First-principles data

At the DFT-r2SCAN level, Sc₂TiAl₃ [P6₃/mmc] shows a ρλ along the worst axis of 30.2 ×10⁻¹⁶ Ω m². According to DFT-r2SCAN, Y₂Pt₄Ge₃Sb [P4̄m2] has a ρλ along the worst axis of 23.7 ×10⁻¹⁶ Ω m². At the DFT-r2SCAN level, Ta₆NbRu [I4/mmm] shows a ρλ along the worst axis of 13.5 ×10⁻¹⁶ Ω m². At the DFT-r2SCAN level, YCu2In [P63/mmc] shows a ρλ along the worst axis of 13.6 ×10⁻¹⁶ Ω m². According to DFT-r2SCAN, U₅Ge₄ [P6₃/mcm] has a ρλ along the worst axis of 57.2 ×10⁻¹⁶ Ω m² and a spin polarization of the current of -25 %. At the DFT-r2SCAN level, Sc₂Ti₄Al₃C₃ [C2/c] shows a ρλ along the worst axis of 66.2 ×10⁻¹⁶ Ω m². According to DFT-r2SCAN, V2Ni9Pt [P4/mmm] has a ρλ along the worst axis of 44.5 ×10⁻¹⁶ Ω m². According to DFT-r2SCAN, BaCa₂RhIn [P4/mmm] has a ρλ along the worst axis of 37.3 ×10⁻¹⁶ Ω m² and a spin polarization of the current of -15 %. According to DFT-r2SCAN, Mg₅Sn₂Si₂ [Cmce] has a ρλ along the worst axis of 430 ×10⁻¹⁶ Ω m². At the DFT-r2SCAN level, Mn₃Fe₂Ge₃ [P6₃/mcm] shows a ρλ along the worst axis of 25.7 ×10⁻¹⁶ Ω m² and a spin polarization of the current of 32 %. At the DFT-r2SCAN level, Cu₇In₃ [P1̄] shows a ρλ along the worst axis of 20.6 ×10⁻¹⁶ Ω m². At the DFT-r2SCAN level, AuZnSb₂ [Cm] shows a ρλ along the worst axis of 26.5 ×10⁻¹⁶ Ω m². At the DFT-r2SCAN level, MnRhPdGe [I4̄m2] shows a ρλ along the worst axis of 44.0 ×10⁻¹⁶ Ω m². According to DFT-r2SCAN, ScRuZn₂ [I4/mmm] has a ρλ along the worst axis of 15.6 ×10⁻¹⁶ Ω m². At the r2SCAN+rVV10 level, La₂Ga₂Te [R3̄m] shows a ρλ along the worst axis of 54.3 ×10⁻¹⁶ Ω m². At the DFT-r2SCAN level, Sc₄Rh₂PtGa [R3̄m] shows a ρλ along the worst axis of 12.9 ×10⁻¹⁶ Ω m². At the DFT-r2SCAN level, Ni₅GaSi [P4/mmm] shows a ρλ along the worst axis of 13.8 ×10⁻¹⁶ Ω m² and a spin polarization of the current of 8 %. According to DFT-r2SCAN, HfTiBiAs [P6̄m2] has a ρλ along the worst axis of 52.9 ×10⁻¹⁶ Ω m². According to DFT-r2SCAN, HfTi₂Mo [P4/mmm] has a ρλ along the worst axis of 11.9 ×10⁻¹⁶ Ω m². According to r2SCAN+rVV10, CoTe2I [P-1] has a ρλ along the worst axis of 92.7 ×10⁻¹⁶ Ω m². According to DFT-r2SCAN, NbNi₅Pt₆ [Cmmm] has a ρλ along the worst axis of 12.9 ×10⁻¹⁶ Ω m² and a spin polarization of the current of 22 %. According to DFT-r2SCAN, TaCoRuPt [Pmmm] has a ρλ along the worst axis of 24.5 ×10⁻¹⁶ Ω m². According to DFT-r2SCAN, CaNbN₂ [R3̄m] has a ρλ along the worst axis of 20.1 ×10⁻¹⁶ Ω m². At the DFT-r2SCAN level, Hf₅Zr₂Co₂Pd [P4/mbm] shows a ρλ along the worst axis of 29.3 ×10⁻¹⁶ Ω m².